DFT results

- alpha-bismuth tantalate: r²SCAN smallest cell that fits Ge(001) within 2% 225 Å², strain at the best simple match to Ge(001) 3.9 %
- MgZnSn₂As₄ (I-4): r²SCAN energy of formation -0.33 eV per atom
- Rh₂Ga₂Sn (P-3m1): PBEsol+DMFT largest lasting moment of a d shell in the paramagnet 0.031 μB, largest instantaneous moment of a d shell 1.142 μB, mass enhancement of the quasiparticles 1.061
- MoO₃ (molybdenum trioxide) (Cmcm): HSE06 + SOC undoped conductivity over relaxation time (600 K) 0.00051 ×10¹⁸ per Ω m s, undoped conductivity over relaxation time (900 K) 0.027 ×10¹⁸ per Ω m s